baddeleyite-type NNbO in P2_1/c, #14, (010) biaxial strain, ε_∥ = +1.5%, ε_⊥ = 0 by GGA-PBEsol => softest optical mode frequency at q = 0 (negative if unstable) 154.7 cm-1, average high-frequency dielectric constant 10.59, long-wavelength refractive index n_∞ averaged over polarisation directions 3.254